Compound	Symmetry	Functional	Remark	Result
Ce3Os4Ge13	P42mc	r²SCAN	-	net magnetic moment 0.00 μB/formula unit
tetragonal CuAlSi$_{2}$As$_{4}$	P$\bar{4}$2m	r²SCAN+rVV10	-	total spin moment per formula unit 0.00 μB
cubic Co$_{3}$Os	Fm$\bar{3}$m	r²SCAN	-	net magnetic moment 7.5 μB/formula unit
trigonal Co$_{2}$RhIr$_{2}$	P$\bar{3}$m1	r²SCAN	-	net magnetic moment 3.96 μB per formula unit
tetragonal Sc$_{2}$MgRu	P4/mmm	r²SCAN	-	net moment 0.00 μB/formula unit
monoclinic La$_{6}$AgSb$_{5}$	C2/m	r²SCAN	-	total magnetic moment 0.00 μB/formula unit
rhombohedral CrSiS$_{3}$	R$\bar{3}$	r²SCAN+rVV10	-	total spin moment per formula unit 0.00 μB
cubic BaFeO$_{3}$	Pm$\bar{3}$m	r²SCAN	-	magnetic moment 4.00 μB per formula unit
rhombohedral Ag$_{3}$TeS$_{3}$I	R3m	r²SCAN+rVV10	-	total spin moment per formula unit 0.00 μB
tetragonal La$_{2}$Cu$_{6}$P$_{5}$	I4/mmm	r²SCAN	-	net magnetic moment 0.00 μB per formula unit
Na3Mn2SbO6	C2/m	r²SCAN	-	total spin moment per formula unit 0.00 μB
tetragonal Sc$_{2}$FeZn$_{4}$Ge$_{2}$	I4/mmm	HSE	another spin order may be lower	magnetic moment per formula unit 2.47 μB
orthorhombic Sr$_{2}$TeO$_{5}$	Pna2$_{1}$	r²SCAN	-	net moment per formula unit 0.00 μB
orthorhombic Zr$_{3}$RuW$_{2}$Si$_{3}$	Amm2	r²SCAN	-	net moment per formula unit 0.16 μB
B2 PuSb	-	LDA	another spin order may be lower	net moment per formula unit 5.25 μB
cubic Sr$_{2}$TiMnO$_{6}$	Fm$\bar{3}$m	LDA	not the ground state	magnetic moment per formula unit 3.00 μB
tetragonal Ti$_{4}$MnRu$_{5}$	P4/mmm	r²SCAN	-	total spin moment 0.00 μB/formula unit
Mn6GeSi	P4/mmm	r²SCAN	-	total spin moment 2.2 μB/formula unit
orthorhombic Tl$_{2}$PuF$_{6}$	Immm	r²SCAN+U	-	net moment per formula unit 4.00 μB
triclinic Fe$_{7}$Ti$_{5}$O$_{18}$	P1	r²SCAN+U	-	magnetic moment per formula unit 4.00 μB
monoclinic CaGeCl$_{4}$	C2/m	vdW-DF-cx	-	magnetic moment 0.00 μB per formula unit
TlMgCl3	Pm-3m	r²SCAN+rVV10	-	net magnetic moment 0.00 μB per formula unit
tetragonal NiCoS$_{2}$	P$\bar{4}$m2	HISS	another spin order may be lower	magnetic moment per formula unit 1.0 μB
hexagonal CrS	P6$_{3}$/mmc	LDA	not the ground state; doubtful: it relaxed to a cell whose proportions differ from the given one's by over 8%	net magnetic moment 0.00 μB per formula unit
Gd2Mn2O7	Imma	r²SCAN+U	-	net moment per formula unit 20.00 μB
tetragonal In$_{2}$SeS$_{2}$	I4$_{1}$md	r²SCAN+rVV10	-	magnetic moment per formula unit 0.00 μB
monoclinic CoOsS$_{4}$	P2$_{1}$/c	r²SCAN	-	total spin moment per formula unit 1.00 μB
orthorhombic CrAs$_{2}$	Pnn2	N12	-	total magnetic moment 0.00 μB/formula unit
hexagonal Y$_{2}$Ni$_{3}$Ga	P6$_{3}$/mmc	r²SCAN	-	total spin moment per formula unit 0.00 μB
tetragonal Gd$_{2}$InO$_{2}$	I4/mmm	GGA-PBEsol	another spin order may be lower	net moment 14.03 μB/formula unit
Cu2Sb-type MnAlGe	P4/nmm	rev-vdW-DF2	-	total magnetic moment 1.88 μB per formula unit
orthorhombic CsCoO$_{2}$	Cmce	r²SCAN	-	magnetic moment 0.00 μB/formula unit